HgTe2I (Pmma) by PET-MAD-S 1.6 (machine-learned potential) => unit cell volume (8 atoms) 278.6 Å³
LaPdIn4Ga2 (P4/mmm) by SevenNet-0 (machine-learned potential) => unit cell volume 188.7 Å³, number of atoms in the cell 8
SrAg (Cmcm) by DFT-r2SCAN => unit cell volume (8 atoms) 253.2 Å³, volume per atom 31.65 Å³
BaSr2Ga3Sn3H3 (R3) by DFT-r2SCAN => unit cell volume (hexagonal axes, Z = 3) 822.3 Å³
Rh3Mg2Ga (P4/mmm) by DFT-HSE06 => unit cell volume (6 atoms) 85.19 Å³, volume per atom 14.20 Å³
La5YO9 (R3) by DFT-PBE => unit cell volume (hexagonal axes) 726.1 Å³, number of atoms in the cell 45
Mg4PbP2Sb2 (P4/mmm) by MACE-MPA-0 (machine-learned potential) => unit cell volume (9 atoms) 246.3 Å³
CsCl-type ScRu by DFT-PBEsol => unit cell volume (2 atoms) 31.82 Å³
Ti3AlO (Cmcm) by DFT-PBEsol => unit cell volume (Z = 4) 270.2 Å³, volume per atom 13.51 Å³
CaZnOTe (P63mc) by MS0 => unit cell volume (8 atoms) 172.8 Å³, volume per atom 21.60 Å³
SmZnTl (P63/mmc) by DFT-r2SCAN => unit cell volume 143.5 Å³, number of atoms in the cell 6
Al3BP3As (Pmm2) by GFN1-xTB (tight binding) => unit cell volume (8 atoms) 151.1 Å³, volume per atom 18.88 Å³
LiMn6Si6 (P6/mmm) by DFT-r2SCAN => unit cell volume (Z = 1) 169.5 Å³
TaNiSi (F-43m) by WC => unit cell volume 177.6 Å³, number of formula units Z 4
hcp Ga (P63/mmc) by WC => unit cell volume 36.18 Å³, number of atoms in the cell 2
CoNiSi4 (R-3m) by DFT-PBEsol => unit cell volume (hexagonal axes) 227.6 Å³, number of atoms in the cell 18